Calculations on Ni3S2 (R32) with BLYP yield a net moment per formula unit of 0.00 μB. With HSE, we obtain for calcium cerium oxide (Ca6CeO8) (Fm-3m, no. 225) a net moment per formula unit of 0.00 μB. With r²SCAN+rVV10, we obtain for ErTl7 (Fm-3m) (remark: 4f moments left out) a net moment per formula unit of 0.00 μB. Calculations on intermetallic Rh3CoGa2 (P-3m1, no. 164) with optB88-vdW+SOC (remark: another spin order may be lower) yield a net moment per formula unit of 2.59 μB. Calculations on intermetallic Co12ZnAl3 (P4/mmm, no. 123) with GGA-PBE (remark: another spin order may be lower) yield a net moment per formula unit of 16.20 μB. Calculations on FeB (iron monoboride) (Cmcm, no. 63) with GGA-PBE yield a net moment per formula unit of 1.38 μB. Calculations on bismuth indium selenide (BiIn2Se4) (I4/m, no. 87) with r²SCAN+rVV10 yield a net moment per formula unit of 0.00 μB. With r²SCAN, we obtain for intermetallic Os2AuBe3 (P4/mmm, no. 123) a net moment per formula unit of 0.00 μB. Calculations on Sc2Br3 (C2/m) with r²SCAN+rVV10 yield a net moment per formula unit of 0.00 μB. With r²SCAN+rVV10, we obtain for zinc plutonium chloride (ZnPuCl6) (P-31m, no. 162) a net moment per formula unit of 4.0 μB. With r²SCAN, we obtain for Yb3Al2O5F2 (I4/mmm, no. 139) a net moment per formula unit of 0.00 μB. Calculations on manganese cobalt aluminum germanide (Mn2Co4AlGe) (P4/mmm, no. 123) with GGA-PBEsol (remark: another spin order may be lower) yield a net moment per formula unit of 9.00 μB. With r²SCAN, we obtain for Ta4MoC4 (I4/m) a net moment per formula unit of 0.00 μB. With r²SCAN+rVV10, we obtain for MnB2 (P63/mmc) (remark: other calculations of this phase find no net moment) a net moment per formula unit of 1.84 μB. Calculations on strontium yttrium tin antimonide (SrYSnSb3) (P-3m1, no. 164) with r²SCAN+rVV10 yield a net moment per formula unit of 0.00 μB. Calculations on NaVWCl6 (P312) with r²SCAN+U yield a net moment per formula unit of 0.00 μB.